With Boltzmann equation in r2SCAN, we obtain for Pb$_{3}$HfSiSe$_{7}$ [P6$_{3}$, no. 173] (temperature: 300) an average phonon linewidth-to-frequency ratio at 300 K from the Boltzmann transport equation with r2SCAN of 8.9 %.